Computed values

Crystal; Space group; Method; Result
LaMgNi8B2; P6/mmm, no. 191; r2SCAN meta-GGA; "density 7.50 g/cm³; energy above competing phases -14 meV/atom; cohesive energy 4.94 eV/atom; states at Fermi level 0.27 per eV per atom"
FrAgAt2; P4/nmm, no. 129; r2SCAN meta-GGA; "density 6.56 g/cm³; energy above competing phases 11 meV/atom"
Li2NbH7; Amm2; r2SCAN meta-GGA; "density 2.04 g/cm³; energy above competing phases 47 meV/atom; cohesive energy 2.85 eV/atom"
HfPdGe; Pnma, no. 62; r2SCAN meta-GGA; "density 11.81 g/cm³; energy above competing phases -128 meV/atom; cohesive energy 5.64 eV/atom; states at Fermi level 0.05 per eV per atom"